First-principles data

Formula; Space group; Theory; Density ρ [g/cm³]; Energy above the lowest-energy combination of other phases [meV/atom]; Cohesive energy per atom [eV per atom]
Mg2In2Se5; C2; DFT (r2SCAN); 4.36; 24; 3.35